{"compound": "LiNbO3-type ZnTiO3", "space_group": "R3c", "system": "Zn on Ti's site, in the growth that favours it most", "method": "r²SCAN with HSE06 band edges", "energy of formation for net charge +1 with the electron chemical potential at the VBM [eV]": 2.95, "energy of formation for net charge -1 with the electron chemical potential at the VBM [eV]": 4.32, "energy of formation for net charge -2 with the electron chemical potential at the VBM [eV]": 5.14}
{"compound": "ZnInGaO4", "space_group": "R3m", "system": "interstitial Ag, in the growth that favours it most", "method": "r²SCAN with HSE06 band edges", "energy of formation for net charge +3 with the electron chemical potential at the VBM [eV]": 0.02, "energy of formation for net charge +2 with the electron chemical potential at the VBM [eV]": 0.43, "energy of formation for net charge +1 with the electron chemical potential at the VBM [eV]": 1.33, "energy of formation for net charge 0 with the electron chemical potential at the VBM [eV]": 4.31}
{"compound": "skippenite (Bi2TeSe2)", "space_group": "R-3m", "system": "Ni on Bi's site, in the growth that favours it most", "method": "r²SCAN+rVV10 with HSE06 band edges", "remark": "further charges may be stable", "energy of formation for net charge +1 with the electron chemical potential at the VBM [eV]": 1.05, "energy of formation for net charge 0 with the electron chemical potential at the VBM [eV]": 1.28, "energy of formation for net charge -1 with the electron chemical potential at the VBM [eV]": 1.47, "energy of formation for net charge -2 with the electron chemical potential at the VBM [eV]": 2.72, "energy of formation for net charge -3 with the electron chemical potential at the VBM [eV]": 3.74}
{"compound": "tetragonal strontium molybdate(VI)", "system": "point defect Li_Sr, in the growth that favours it most", "method": "r²SCAN with HSE06 band edges", "energy of formation for net charge +1 with the electron chemical potential at the VBM [eV]": 1.60, "energy of formation for net charge 0 with the electron chemical potential at the VBM [eV]": 2.46, "energy of formation for net charge -1 with the electron chemical potential at the VBM [eV]": 3.55}
{"compound": "Na3AgO2", "space_group": "Ibam", "system": "Ag on Na's site, site 4a at 0 0 0.25, in the growth that favours it most", "method": "r²SCAN with HSE06 band edges", "energy of formation for net charge 0 with the electron chemical potential at the VBM [eV]": 0.67, "energy of formation for net charge -1 with the electron chemical potential at the VBM [eV]": 3.36}
{"compound": "MgGa2Se2S2", "space_group": "R-3m", "system": "S on Se's site, in the growth that favours it most", "method": "r²SCAN+rVV10 with HSE06 band edges", "remark": "further charges may be stable", "energy of formation for net charge 0 with the electron chemical potential at the VBM [eV]": 0.06}
{"compound": "Po4 Rb1 Sb2", "space_group": "P-1", "system": "point defect Va_Sb, site 2i at 0.15 0.2 0.53, in the growth that favours it most", "method": "r²SCAN+rVV10 with HSE06 band edges", "remark": "further charges may be stable", "energy of formation for net charge 0 with the electron chemical potential at the VBM [eV]": 0.65, "energy of formation for net charge -1 with the electron chemical potential at the VBM [eV]": 0.66, "energy of formation for net charge -3 with the electron chemical potential at the VBM [eV]": 1.64}
{"compound": "BaCu2Se2", "space_group": "Pnma", "system": "Cu on Ba's site, in the growth that favours it most", "method": "r²SCAN with HSE06 band edges", "energy of formation for net charge 0 with the electron chemical potential at the VBM [eV]": 1.09, "energy of formation for net charge -1 with the electron chemical potential at the VBM [eV]": 1.11, "energy of formation for net charge -3 with the electron chemical potential at the VBM [eV]": 3.82}
{"compound": "strontium phosphide Sr5P8", "space_group": "C2/m", "system": "point defect S_P, site 4i at 0.29 0 0.74, in the growth that favours it most", "method": "r²SCAN+rVV10 with HSE06 band edges", "energy of formation for net charge +1 with the electron chemical potential at the VBM [eV]": 0.23, "energy of formation for net charge -1 with the electron chemical potential at the VBM [eV]": 2.54}
{"compound": "lanthanum gallium nitride La2GaN3", "space_group": "C2/c", "system": "point defect N_i, in equilibrium with the phases into which the crystal would decompose", "method": "r²SCAN with HSE06 band edges", "remark": "further charges may be stable", "energy of formation for net charge +3 with the electron chemical potential at the VBM [eV]": -0.05, "energy of formation for net charge +2 with the electron chemical potential at the VBM [eV]": 0.92, "energy of formation for net charge +1 with the electron chemical potential at the VBM [eV]": 1.88, "energy of formation for net charge 0 with the electron chemical potential at the VBM [eV]": 2.95, "energy of formation for net charge -1 with the electron chemical potential at the VBM [eV]": 4.00, "energy of formation for net charge -2 with the electron chemical potential at the VBM [eV]": 6.96}
{"compound": "In1 Mg2 N4 P1", "space_group": "Pmn21", "system": "point defect Sn_In, in equilibrium with the phases into which the crystal would decompose", "method": "r²SCAN with HSE06 band edges", "remark": "further charges may be stable", "energy of formation for net charge +1 with the electron chemical potential at the VBM [eV]": -1.24, "energy of formation for net charge -1 with the electron chemical potential at the VBM [eV]": 4.79}
{"compound": "zirconium oxide (ZrO2)", "space_group": "Pca21", "system": "point defect Ni_Zr, in the growth that favours it most", "method": "r²SCAN with HSE06 band edges", "remark": "further charges may be stable", "energy of formation for net charge -4 with the electron chemical potential at the VBM [eV]": 15.90}
{"compound": "strontium calcium fluoride SrCaF4", "space_group": "R-3m", "system": "point defect F_i, in the growth that favours it most", "method": "r²SCAN with HSE06 band edges", "energy of formation for net charge 0 with the electron chemical potential at the VBM [eV]": 1.63, "energy of formation for net charge -1 with the electron chemical potential at the VBM [eV]": 3.59}
{"compound": "strontium tin oxide (SrSnO3)", "space_group": "Cmcm", "system": "point defect La_Sr, in the growth that favours it most", "method": "r²SCAN with HSE06 band edges", "energy of formation for net charge +1 with the electron chemical potential at the VBM [eV]": -2.72, "energy of formation for net charge 0 with the electron chemical potential at the VBM [eV]": 1.37}
{"compound": "AgTaO3", "space_group": "R-3c", "system": "V on Ta's site, in equilibrium with the phases into which the crystal would decompose", "method": "r²SCAN with HSE06 band edges", "remark": "further charges may be stable", "energy of formation for net charge -1 with the electron chemical potential at the VBM [eV]": 3.42}
{"compound": "tetragonal scheelite BiVO4", "space_group": "I41/a", "system": "interstitial V, in the growth that favours it most", "method": "r²SCAN with HSE06 band edges", "remark": "further charges may be stable", "energy of formation for net charge -1 with the electron chemical potential at the VBM [eV]": 5.06}
{"compound": "Mg2Ga2SeS4", "space_group": "P-3m1", "system": "Zn on Ga's site, in the growth that favours it most", "method": "r²SCAN+rVV10 with HSE06 band edges", "energy of formation for net charge 0 with the electron chemical potential at the VBM [eV]": 0.32, "energy of formation for net charge -1 with the electron chemical potential at the VBM [eV]": 0.48}
{"compound": "Bi3Al5O12", "space_group": "Ia-3d", "system": "interstitial H, in the growth that favours it most", "method": "r²SCAN with HSE06 band edges", "energy of formation for net charge +1 with the electron chemical potential at the VBM [eV]": -1.09, "energy of formation for net charge -1 with the electron chemical potential at the VBM [eV]": 4.66}
{"compound": "Bi10 O24 Se3", "space_group": "C2", "system": "point defect Bi_i, in equilibrium with the phases into which the crystal would decompose", "method": "r²SCAN with HSE06 band edges", "energy of formation for net charge +3 with the electron chemical potential at the VBM [eV]": -1.99, "energy of formation for net charge +1 with the electron chemical potential at the VBM [eV]": 1.16}
{"compound": "barium zirconium nitride BaZrN2", "space_group": "P4/nmm", "system": "point defect Ho_Ba, in the growth that favours it most", "method": "r²SCAN with HSE06 band edges", "remark": "further charges may be stable", "energy of formation for net charge 0 with the electron chemical potential at the VBM [eV]": 1.71}
{"compound": "BaSr4Au2O8", "space_group": "I4/mmm", "system": "Li on Sr's site, in the growth that favours it most", "method": "r²SCAN with HSE06 band edges", "remark": "further charges may be stable", "energy of formation for net charge 0 with the electron chemical potential at the VBM [eV]": 1.84, "energy of formation for net charge -1 with the electron chemical potential at the VBM [eV]": 2.48}
{"compound": "calcium tin arsenide Ca5Sn2As6", "space_group": "Pbam", "system": "point defect Pm_Ca, site 4g at 0.13 0.57 0, in the growth that favours it most", "method": "r²SCAN+rVV10 with HSE06 band edges", "remark": "further charges may be stable", "energy of formation for net charge +1 with the electron chemical potential at the VBM [eV]": 0.28, "energy of formation for net charge 0 with the electron chemical potential at the VBM [eV]": 1.07}
{"compound": "SrSnS3", "space_group": "Pnma", "system": "Sb on Sn's site, in the growth that favours it most", "method": "r²SCAN with HSE06 band edges", "energy of formation for net charge +1 with the electron chemical potential at the VBM [eV]": -0.42, "energy of formation for net charge -1 with the electron chemical potential at the VBM [eV]": 1.67}
{"compound": "Br1 Cu1 O2 Sr2", "space_group": "R-3m", "system": "point defect Br_O, in the growth that favours it most", "method": "r²SCAN with HSE06 band edges", "energy of formation for net charge +1 with the electron chemical potential at the VBM [eV]": 0.43}
{"compound": "SrTiSiO5", "space_group": "C2/c", "system": "Sr vacancy, in the growth that favours it most", "method": "r²SCAN with HSE06 band edges", "remark": "further charges may be stable", "energy of formation for net charge +3 with the electron chemical potential at the VBM [eV]": 1.42, "energy of formation for net charge +2 with the electron chemical potential at the VBM [eV]": 2.07, "energy of formation for net charge +1 with the electron chemical potential at the VBM [eV]": 3.25, "energy of formation for net charge 0 with the electron chemical potential at the VBM [eV]": 4.55, "energy of formation for net charge -1 with the electron chemical potential at the VBM [eV]": 5.26, "energy of formation for net charge -2 with the electron chemical potential at the VBM [eV]": 6.44}
{"compound": "lanthanum copper hafnium nitride LaCuHf2N4", "space_group": "Cmcm", "system": "point defect H_i, in the growth that favours it most", "method": "r²SCAN with HSE06 band edges", "energy of formation for net charge +1 with the electron chemical potential at the VBM [eV]": 0.33, "energy of formation for net charge 0 with the electron chemical potential at the VBM [eV]": 1.33, "energy of formation for net charge -1 with the electron chemical potential at the VBM [eV]": 2.95}
{"compound": "reidite (zirconium orthosilicate)", "system": "point defect Cl_O, in the growth that favours it most", "method": "r²SCAN with HSE06 band edges", "remark": "further charges may be stable", "energy of formation for net charge +1 with the electron chemical potential at the VBM [eV]": -1.29, "energy of formation for net charge 0 with the electron chemical potential at the VBM [eV]": 3.67}
{"compound": "gallium aluminum oxide GaAl7O12", "space_group": "R-3", "system": "point defect Si_Ga, in the growth that favours it most", "method": "r²SCAN with HSE06 band edges", "energy of formation for net charge +1 with the electron chemical potential at the VBM [eV]": -2.90, "energy of formation for net charge -1 with the electron chemical potential at the VBM [eV]": 10.30}
{"compound": "ScSbSe3", "space_group": "R3m", "system": "Sc on Sb's site, in the growth that favours it most", "method": "r²SCAN+rVV10 with HSE06 band edges", "energy of formation for net charge 0 with the electron chemical potential at the VBM [eV]": 0.05}
{"compound": "mercury zinc selenide HgZnSe2", "space_group": "I-42d", "system": "point defect Li_Zn, in the growth that favours it most", "method": "r²SCAN+rVV10 with HSE06 band edges", "energy of formation for net charge +1 with the electron chemical potential at the VBM [eV]": 0.92, "energy of formation for net charge 0 with the electron chemical potential at the VBM [eV]": 0.80, "energy of formation for net charge -1 with the electron chemical potential at the VBM [eV]": 0.82}
{"compound": "cesium gallium selenide CsGaSe3", "space_group": "P21/c", "system": "point defect H_i, in the growth that favours it most", "method": "r²SCAN+rVV10 with HSE06 band edges", "energy of formation for net charge +1 with the electron chemical potential at the VBM [eV]": 0.69, "energy of formation for net charge 0 with the electron chemical potential at the VBM [eV]": 1.36, "energy of formation for net charge -1 with the electron chemical potential at the VBM [eV]": 2.47}
{"compound": "BaSc2Si3O10", "space_group": "P21/m", "system": "interstitial H, in the growth that favours it most", "method": "r²SCAN with HSE06 band edges", "energy of formation for net charge +1 with the electron chemical potential at the VBM [eV]": -1.98, "energy of formation for net charge -1 with the electron chemical potential at the VBM [eV]": 6.51}